Simulation summary

LaRh2 on Si(110) by DFT (r2SCAN) → specific interface energy γi -0.83 J m⁻²